Simulation summary

compound & symmetry & case & functional & remark & result \\
\hline
trigonal CaGaSnH (calcium gallium tin hydride) & #156 & - & PBEsol & without LO-TO splitting & ω_max(Γ) 1258 cm-1 \\
trigonal CsAl(SO4)2 & #147 & - & r2SCAN & - & average volume per atom 15 Å³ per atom \\
hexagonal Na3Li2Ir3N3 (sodium lithium iridium nitride) & #189 & - & r2SCAN & - & average volume per atom 16 Å³ per atom \\
monoclinic LaSn2IBr6 & #4 & - & HSE06 & - & calculated band gap Eg 3.6 eV \\
pyrochlore Cd2Ta2O7 & - & +3% biaxial strain in the (001) plane, other dimensions held & CHGNet 0.3.0 (machine-learned potential) & - & E(ε) − E(0) 26.66 meV/atom; mean in-plane stress σ∥ (positive = tensile) 10.14 GPa \\
trigonal CaZn2SiH2 & #164 & - & r2SCAN & - & formation enthalpy -0.3 eV/atom \\
trigonal Th2UO6 (thorium uranium oxide) & #164 & - & r2SCAN+U & the magnetic order is undecided & maximum on-site magnetic moment 1.74 Bohr magnetons; μ0M 0.18 T; energy of the lowest non-ferromagnetic order relative to the ferromagnetic state 0.0 meV per magnetic atom \\
tetragonal CeCo2B2C & #139 & - & r2SCAN & - & ρph(300 K) along the best-conducting direction (r2SCAN) 33.48 μΩ-cm \\
Sb2Se3 & Pnma & sheet, 2 layers & PBEsol+D3 & - & cleavage energy 0.7 J/m2 \\
η-carbide Nb3Cr3C & - & - & r2SCAN & - & average volume per atom 14 Å³ per atom \\
triclinic GdYI5Br & #1 & - & r2SCAN+rVV10 & - & crystallographic density Dx 4.80 g/cm3; signed distance to the hull of all other phases (positive above) 8 meV/atom; cohesive energy Ec 3.86 eV/atom \\
orthorhombic Cs3GeI3Br2 & #38 & - & HSE06 & - & calculated direct band gap 2.06 eV \\
orthorhombic GdCo2B6 (gadolinium cobalt boride) & #71 & - & a learned potential, quasi-harmonic to first order, on a structure that the potential relaxed and DFT didn't & - & mean linear thermal expansivity at room temperature calculated with a machine-learned force field (MLFF) 6.8 ×10⁻⁶ K⁻¹; MLIP-predicted mean CLTE, 300 K to 1000 K 8.8 ×10⁻⁶ K⁻¹; mean Grüneisen constant at room temperature using a machine-learned force field 1.48; MLIP-predicted isochoric thermal pressure coefficient at room temperature 4.56 MPa/K; linear thermal expansion coefficient along the a axis at room temperature from a machine-learning potential 9.4 ×10⁻⁶ K⁻¹; b-axis CTE at room temperature (ML potential) 4.4 ×10⁻⁶ K⁻¹ \\
scheelite-type LiBiF4 & - & - & r2SCAN+U & - & magnetic moment 0.0 μ_B/atom \\
trigonal Y2HgO4 (yttrium mercury oxide) & #164 & temperature: 300 & Boltzmann equation in PET-MAD, on a structure that the potential relaxed and DFT didn't & - & isotropic average of the lattice thermal conductivity κl at room temperature from MLP-based BTE calculations 7.44 W/(m·K); Tr(κL)/3 of the isotope-pure crystal at room temperature from the phonon Boltzmann equation with an ML interatomic potential 7.49 W/(m·K); avg. phonon linewidth/frequency (300 K, BTE, ML potential) 2.0 %; relative weight of the Wigner coherence term in κ_lat at room temperature (BTE with an ML interatomic potential) 2 %; four-phonon scattering fraction for heat-carrying phonons at room temperature (BTE, MLIP) 4 %; MLIP-BTE mean free path Λ50 at 50% thermal conductivity accumulation at room temperature 53.8 nm \\
cubic intermetallic AuCuIn & #216 & - & PET-MAD-S 1.6 (machine-learned potential) & without LO-TO splitting & ω_max(Γ) 150 cm-1 \\